DFT results

Ag₂NiMnO₄ [P2/m], at 600 K by r2SCAN+U → phonon thermal conductivity (κph) 9.6 W m-1 K-1, isotopically pure lattice thermal conductivity 9.6 W m-1 K-1, κL at 100 nm grain size 7.1 W m-1 K-1, phonon thermal diffusivity Dph 2.9 mm²/s, volumetric specific heat at constant volume 3.29 MJ/(m³ K), heat-capacity-weighted anharmonic phonon linewidth as a percentage of frequency 2.3
Lu₃AlO₆ [R3̄], at 300 K by r²SCAN → κL,a 12 W m-1 K-1, lattice thermal conductivity along the b axis 12 W m-1 K-1, c-axis phonon thermal conductivity kph 11 W m-1 K-1
Ba₂CoInO₅ [P2₁], at 300 K by r2SCAN+U → κL,a 4.3 W m-1 K-1, lattice thermal conductivity along the b axis 2.0 W m-1 K-1, c-axis phonon thermal conductivity kph 1.7 W m-1 K-1
knebelite (MnFeSiO₄), at 600 K by r2SCAN+U → phonon thermal conductivity (κph) 2.2 W m-1 K-1, isotopically pure lattice thermal conductivity 2.2 W m-1 K-1, κL at 100 nm grain size 2.0 W m-1 K-1, phonon thermal diffusivity Dph 0.67 mm²/s, volumetric specific heat at constant volume 3.32 MJ/(m³ K), heat-capacity-weighted anharmonic phonon linewidth as a percentage of frequency 6.7
SmVO₄ [I4₁/amd], at 300 K by r²SCAN → κL,a 8.2 W m-1 K-1, lattice thermal conductivity along the b axis 8.2 W m-1 K-1, c-axis phonon thermal conductivity kph 10 W m-1 K-1
YPS₄ [I4₁/acd], at 300 K by r²SCAN → κL,a 1.6 W m-1 K-1, lattice thermal conductivity along the b axis 1.6 W m-1 K-1, c-axis phonon thermal conductivity kph 1.8 W m-1 K-1
Y₄C₇ [P2₁/c], at 300 K by r²SCAN → phonon thermal conductivity (κph) 5.0 W m-1 K-1, isotopically pure lattice thermal conductivity 5.0 W m-1 K-1, κL at 100 nm grain size 3.3 W m-1 K-1, phonon thermal diffusivity Dph 2.4 mm²/s, volumetric specific heat at constant volume 2.06 MJ/(m³ K), heat-capacity-weighted anharmonic phonon linewidth as a percentage of frequency 1.4
SrLaAlO₄ [I4mm], at 300 K by r²SCAN → κL,a 10 W m-1 K-1, lattice thermal conductivity along the b axis 10 W m-1 K-1, c-axis phonon thermal conductivity kph 8.2 W m-1 K-1 [experiment: SrLaAlO4 (I4/mmm): thermal conductivity 6.1 W/(m K) (single crystal, Yb-doped laser crystal)]